{"formula": "21R-silicon carbide", "xc": "Tersoff (force field)", "unit-cell volume (hexagonal axes, Z = 21) [Å³]": 423.6}
{"formula": "C10H8Cl2CuI2N2", "sg": "P-1, #2", "xc": "rVV10", "unit cell volume [Å³]": 334.5, "number of atoms in the cell": 25, "volume per atom [Å³]": 13.38}